First-principles data

According to DFT-r2SCAN, Ag1 Cu2 O4 V1 (C2/c) (remark: no self-trapped carrier was found) has an electron self-trapping energy of 0.00 eV. According to DFT-r2SCAN, ordered Sr0.5Ca0.5TiO3 (Pmc21) (remark: no self-trapped carrier was found) has an electron self-trapping energy of 0.00 eV and an electron self-trapping energy at a metal or metalloid site of 0.00 eV.